Simulation summary

| Formula | Symmetry | experiment | Functional | Remark | Heat of formation [eV per atom] |
|---|---|---|---|---|---|
| orthorhombic CaZrO3 | Pnma | formation enthalpy = -1765.2 kJ/mol (298 K) | r2SCAN | - | -3.60 |
| SrCd4Se2S3 | Immm | - | vdW-DF2 | - | -0.88 |
| SrSc4Pd5 | P4/mmm | - | r2SCAN | - | -0.84 |
| Hf2Rh3In2 | R3m | - | r2SCAN | - | -0.79 |
| LuZnGa2 | P4/mmm | - | HSE06 | - | -0.47 |
| SrMgPdGe2 | I-4m2 | - | TM | - | -0.61 |
| LaSnGe | Cmcm | - | r2SCAN | - | -0.73 |
| Cu4Al | P213 | - | r2SCAN | - | -0.12 |
| Tl5NpS5 | P-1 | - | r2SCAN+rVV10 | - | -0.73 |
| CaPdSi | Pnma | - | r2SCAN | - | -0.77 |
| CaNbO3 | I4/mcm | - | r2SCAN | - | -3.03 |
| Sc2C | I41/amd | - | r2SCAN | - | -0.60 |
| A-site-ordered perovskite SmCu3Mn4O12 | - | - | r2SCAN+U | - | -1.86 |
| Au3GaO4 | Cmmm | - | r2SCAN | - | -0.64 |
| Na2W2O7 | Cmce | formation enthalpy = -2485 kJ/mol | BLYP | - | -2.37 |
| MgZnSeS | I41md | - | HSE06 | - | -1.03 |
| Ti3Nb3Ge2 | R32 | - | r2SCAN | - | -0.40 |
| YScNi | C2/m | - | r2SCAN | - | -0.26 |
| Ni3ZnSi2 | P1 | - | r2SCAN | - | -0.43 |
| ScAsS | Pnma | - | r2SCAN | - | -1.47 |
| ZrTi7N4 | Imm2 | - | PBEsol | - | -1.43 |
| Zr3Ti3Sn2Pb | P-62m | - | r2SCAN | - | -0.42 |
| MgRhSb | F-43m | - | r2SCAN+rVV10 | - | -0.56 |
| HfV2SnS8 | P2/m | - | BEEF-vdW | doubtful: it relaxed to a cell whose proportions differ from the given one's by over 8% | -0.88 |